Simulation summary

Formula & Space group & System & Theory & Remark & Result \\
\hline
orthorhombic BiSbSe$_{3}$ & - & substitutional Pb on the Bi site (Pb$_\text{Bi}$), at the defect's most favorable μ limit & r2SCAN+rVV10 with HSE06 band edges & - & E$_{form}$ (E$_{F}$ at midgap) 0.15 eV \\
orthorhombic NdPdSn & Pnma, no. 62 & - & DFT-r2SCAN & - & C$_{11}$ 132 GPa; C$_{12}$ 51.7 GPa; C$_{13}$ 63.4 GPa; C$_{22}$ 148 GPa; C$_{23}$ 87.2 GPa; C$_{33}$ 137 GPa \\
orthorhombic MgCoGa$_{3}$ & Pnma, no. 62 & - & DFT-r2SCAN & - & mean interband ε″ (800–2500 nm) 45 \\
Pmmn Cu3Sn(100) on I-42d AgInSe2(101) & - & - & r2SCAN+rVV10 & this method failed a lab check: work of separation & work per unit area to separate the interface into two free surfaces 1.09 J/m2 \\
triclinic Li$_{2}$NiW$_{2}$O$_{8}$ & P$\bar{1}$, no. 2 & - & r2SCAN+U & - & C$_{24}$ 6.2 GPa; C$_{25}$ 12.8 GPa; C$_{26}$ 5.0 GPa; C$_{34}$ 5.1 GPa; C$_{35}$ 4.0 GPa; C$_{36}$ 5.0 GPa \\
Tl2CaSnCl6 & R3 & - & DFT-HSE06 & - & calculated E$_{g}$ (direct) 4.01 eV; bandgap calculated with spin–orbit coupling (SOC) 3.86 eV; calculated direct band gap with SOC 3.86 eV \\
Ni5O4(AsO4)2 & C2/m & - & DFT-r2SCAN & - & nearest-neighbour bond length d(As–O) 1.69 Å; nearest-neighbour bond length d(Ni–O) 1.84 Å \\
tetragonal MgHgTe$_{2}$ & I$\bar{4}$2d, no. 122 & - & r2SCAN+rVV10 and r2SCAN & signs depend on the cell's orientation & piezoelectric matrix element d$_{14}$ (strain-charge form) 6.0 pC/N; piezoelectric matrix element d$_{36}$ (strain-charge form) 4.2 pC/N \\
trigonal CaBe$_{2}$P$_{2}$ & P$\bar{3}$m1, no. 164 & - & HSE06 + SOC & - & thermopower of the undoped material at 900 K assuming DOS-proportional scattering 555 uV/K \\
triclinic C$_{6}$H$_{3}$I$_{2}$NSe$_{3}$ & P$\bar{1}$, no. 2 & - & r2SCAN+D3(BJ) & - & CBM effective mass 1.03 m_e \\
orthorhombic Tl$_{2}$CuMnS$_{4}$ & Fddd, no. 70 & - & DFT-r2SCAN & - & electric field gradient V$_{zz}$ at Tl -6.33 ×10²¹ V/m²; η of the EFG at Tl 0.45; electric field gradient V$_{zz}$ at Cu 0.94 ×10²¹ V/m²; η of the EFG at Cu 0.47; absolute value of eQV_zz/h at the copper nucleus 4.99 MHz; highest Cu NQR frequency 2.58 MHz \\
tetragonal Sr$_{4}$ZnIn & P4/mmm, no. 123 & - & r2SCAN+SOC & - & mean atomic volume 39 Å^3/atom \\
trigonal PtAg$_{2}$ & P$\bar{3}$m1, no. 164 & - & DFT-r2SCAN & - & compression modulus 154 GPa \\
Ru2ZrSi & Cmcm & - & DFT-r2SCAN & - & mean atomic volume 15 Å^3/atom \\
tetragonal MgScHfFe & P4mm, no. 99 & neutral Hf-on-Fe antisite (Hf$_\text{Fe}$), 32-atom supercell, referenced to the pure elements & DFT-r2SCAN & - & formation energy E$_{f}$ 2.0 eV \\
tetragonal MgAu$_{2}$Zn & I$\bar{4}$m2, no. 119 & - & DFT-r2SCAN & - & unscreened Drude ħω_p 6.92 eV; lowest unscreened intraband plasma energy over electric-field directions 5.56 eV; plasmonic quality factor −ε$_{1}$/ε$_{2}$ at 633 nm 1.0; solar energy absorption of an opaque layer 26 %; VLT (10 nm film) 22 %; bandwidth of hyperbolic dispersion 0.05 eV \\
hexagonal Sc$_{4}$AuAlC$_{2}$ & P$\bar{6}$m2, no. 187 & - & DFT-r2SCAN & - & compression modulus 100 GPa \\
monoclinic Sr$_{2}$Ge$_{2}$S$_{5}$ & P2$_{1}$/c, no. 14 & - & r2SCAN + SOC & - & valence-band spin splitting 0.00 meV; valence-band spin-splitting coefficient α 0.00 eV Å; energy separation of the spin-split conduction bands 0.00 meV; conduction-band spin-splitting coefficient α 0.00 eV Å \\
monoclinic Au$_{3}$Ag$_{2}$CuIn$_{2}$(0 1 0) surface & Cm, no. 8 & 4.5-Å-thick slab & DFT-r2SCAN & - & surface energy γ 0.8 J/m2 \\
CuGaI4 & I-4 & - & DFT-HSE06 & - & ion-clamped dielectric constant 4.52; index of refraction (n) 2.13; birefringence δ 0.077; reflectance in the transparent region below the gap 0.130; optical polarizability 27.2 Å³ per formula unit \\
Cs2(AsF6)F2 & C2/m & - & r2SCAN shifted to the HSE06 gap & - & direct-transition absorption onset at α = 1 × 10⁴ cm⁻¹ 4.50 eV; calculated E$_{onset}$ − E$_{g}$ 0.11 eV; direct-transition absorption onset at α = 10 × 10⁴ cm⁻¹ 5.08 eV; α at 589 nm (direct transitions only) 0.00 per μm; ideal solar cell efficiency for a 0.5 μm thick absorber with direct absorption only 0.0 % \\
cubic Hf$_{4}$BC$_{3}$ & Pm$\bar{3}$m, no. 221 & - & LDA (VWN) & - & electronic density of states near the Fermi level (within about 0.2 eV) 0.257 states/eV per atom \\
rhombohedral IrPtCu$_{2}$ & R$\bar{3}$m, no. 166 & - & DFT-r2SCAN & - & bandgap calculated with spin–orbit coupling (SOC) 0.00 eV \\
monoclinic CrB$_{2}$O$_{4}$ & C2/c, no. 15 & - & r2SCAN+U & - & E$_{form}$ -2.4 eV per atom \\